Calculated properties

Formula, Method, Remark, Magnetic moment [μB/formula unit]
half-Heusler BiPdGd, HSEsol, in its own antiferromagnetic order, 0.00